{"formula": "γ-Ge3N4", "sg": "Fd-3m", "xc": "DFT (r2SCAN)", "static permittivity": 15, "observed": "Ge3N4 (phase not stated): static permittivity 6.5 (film)"}
{"formula": "Sc2C3N6", "sg": "C2/m", "xc": "DFT (PBEsol)", "static permittivity": 15}